DFT results

When Cr4TiC5 [R-3m] is calculated with DFT-HSE06 (remark: another spin order may be lower), the total magnetic moment is 7.74 μB per formula unit. When MnNiO6Tl2 [#14] is calculated with r²SCAN+U, the total magnetic moment is 5.0 μB per formula unit. When Fe3MnPtNi [P4mm] is calculated with DFT-PBEsol (remark: doubtful; another spin order may be lower), the total magnetic moment is 6.09 μB per formula unit. We ran DFT-r2SCAN on Mg8Si7PoF48 [R-3] and found that its total magnetic moment is 0.00 μB per formula unit. We ran DFT-r2SCAN on Ca2FeGe4Ni3 [#115] and found that its total magnetic moment is 0.00 μB per formula unit. When Na2PbSn4Zn [#9] is calculated with DFT-r2SCAN, the total magnetic moment is 0.00 μB per formula unit. We ran DFT (LDA) on GeMn2Ni [#123] (remark: other calculations of this phase find no net moment) and found that its total magnetic moment is 5.51 μB per formula unit. We ran r²SCANh on NaBiTe2 [R-3m] and found that its total magnetic moment is 0.00 μB per formula unit.